DFT results

Fe3Rh2PdNi6 (No. 25) / PBEsol / density 9.896 g/cm³ / mean distance to the nearest neighbour 2.504 Å / lattice constant a 3.583 Å / lattice constant b 3.602 Å / lattice constant c 10.81 Å / mean distance from the Rh site to its 12 nearest neighbours 2.566 Å